First-principles data

formula & space group & theory & remark & net spin moment [μB/atom] \\
\hline
GdScS$_{3}$ & Pnma & LAK & in its own antiferromagnetic order & 0.0 \\
Mg$_{5}$Ni$_{6}$Ga & Immm & DFT (r2SCAN) & - & 0.1 \\
CuCdIn$_{4}$ & P4/mcc & DFT (r2SCAN) & - & 0.0 \\
Cs$_{2}$Gd$_{2}$Bi$_{2}$S & I4/mmm & r²SCAN+rVV10 & - & 2.0 \\